## orthorhombic Zn2IrSr3 [Pnma, no. 62]
r2SCAN meta-GGA results
unit cell volume (Z = 4): 721.4 Å³
volume per atom: 30.06 Å³

## Co6Ni3Cu [Amm2]
EAM (force field) results
unit cell volume (Z = 2): 222.8 Å³
volume per atom: 11.14 Å³

## orthorhombic In4NP3 [Amm2, no. 38]
PET-MAD-S 1.6 (machine-learned potential) results
unit cell volume: 366.1 Å³
number of formula units Z: 2
volume per atom: 22.88 Å³

## cubic Pt3Mo [Pm-3m, no. 221]
DFT-LDA results
remark: doubtful
unit cell volume: 58.97 Å³
number of formula units Z: 1

## zincochromite (zinc chromite)
r2SCAN meta-GGA results
remark: not the ground state
unit cell volume: 578.9 Å³
number of formula units Z: 8

## Rh [Fm-3m]
PBE0 results
unit cell volume (4 atoms): 54.00 Å³
volume per atom: 13.50 Å³

## Cs2CaTe2 [Cmc21]
DFT (PBE) results
unit cell volume (Z = 4): 1017 Å³

## monoclinic AgCuGe4P6 [Cm, no. 8]
vdW-DF2 results
unit cell volume: 544.4 Å³
number of formula units Z: 2
volume per atom: 22.68 Å³

## rhombohedral TaHfCN [R-3m, no. 166]
DFT (PBEsol) results
unit cell volume (hexagonal axes): 269.3 Å³
number of atoms in the cell: 24
volume per atom: 11.22 Å³

## monoclinic Ga2PdSc2 [C2/m, no. 12]
r2SCAN meta-GGA results
unit cell volume: 371.6 Å³
number of formula units Z: 4

## orthorhombic Ga3Ni2Ca [Cmcm, no. 63]
r2SCAN meta-GGA results
unit cell volume (Z = 4): 387.6 Å³
volume per atom: 16.15 Å³

## rhombohedral MgCaOS [R3m, no. 160]
MACE-MPA-0 (machine-learned potential) results
unit cell volume (hexagonal axes): 191.2 Å³
number of formula units Z: 3

## tetragonal Pt12FeY3 [P4/mmm, no. 123]
r2SCAN meta-GGA results
unit cell volume: 265.1 Å³
number of formula units Z: 1

## Li3VSSe3 [R3m]
DFT (PBEsol) results
unit cell volume (hexagonal axes, Z = 3): 662.4 Å³
volume per atom: 27.60 Å³

## trigonal Mg4YbBaP4 [P-3m1, no. 164]
r2SCAN meta-GGA results
unit cell volume: 229.3 Å³
number of atoms in the cell: 10

## cubic PuRa6O8 [Fm-3m, no. 225]
r2SCAN+U results
unit cell volume: 1409 Å³
number of atoms in the cell: 60
volume per atom: 23.49 Å³

## CaSnH4 [P-6m2]
DFT-LDA results
unit cell volume (Z = 1): 61.01 Å³

## monoclinic Ni8PdPtFe2 [Pm, no. 6]
EAM (force field) results
unit cell volume (12 atoms): 138.4 Å³
volume per atom: 11.53 Å³

## tetragonal Mn8Ge [I4/mmm, no. 139]
SevenNet-l3i5 (machine-learned potential) results
unit cell volume: 200.6 Å³
number of formula units Z: 2
volume per atom: 11.14 Å³

## orthorhombic FeMnB2 [Amm2, no. 38]
HISS results
unit cell volume (8 atoms): 69.63 Å³

## tetragonal RhFeSrSi2 [I-4m2, no. 119]
r2SCAN meta-GGA results
unit cell volume: 176.6 Å³
number of formula units Z: 2
volume per atom: 17.66 Å³

## orthorhombic TaSi2 (tantalum disilicide) [Pnma, no. 62]
r2SCAN meta-GGA results
unit cell volume (12 atoms): 182.7 Å³
volume per atom: 15.23 Å³

## triclinic Mo5Cu4O17 [P-1, no. 2]
r2SCAN meta-GGA results
unit cell volume: 624.5 Å³
number of formula units Z: 2

## trigonal Cd2Zn2Mg2SSe5 [P3m1, no. 156]
DFT (PBE) results
unit cell volume (Z = 1): 313.2 Å³

## zeta-Fe2N-type tungsten hemicarbide
DFT (PBEsol) results
unit cell volume (12 atoms): 147.6 Å³

## tetragonal Ag2Ba2TeSF2 [P4mm, no. 99]
r2SCAN meta-GGA results
unit cell volume (8 atoms): 185.1 Å³

## rhombohedral Mn3Nb2Ge [R-3m, no. 166]
r2SCAN meta-GGA results
unit cell volume (hexagonal axes, 18 atoms): 265.1 Å³

## Nb5CoRu5Pt [Imm2]
r2SCAN meta-GGA results
unit cell volume (24 atoms): 366.3 Å³

## orthorhombic WNbO4 [Cmmm, no. 65]
r2SCAN meta-GGA results
unit cell volume (Z = 2): 136.8 Å³

## Ni3OF5 [Pm]
r2SCAN+U results
unit cell volume: 198.4 Å³
number of formula units Z: 2

## monoclinic Ag5In3O4 [C2/m, no. 12]
DFT (PBE) results
unit cell volume: 488.8 Å³
number of atoms in the cell: 24

## monoclinic Ag2CoY8 [C2/m, no. 12]
r2SCAN meta-GGA results
unit cell volume: 590.3 Å³
number of formula units Z: 2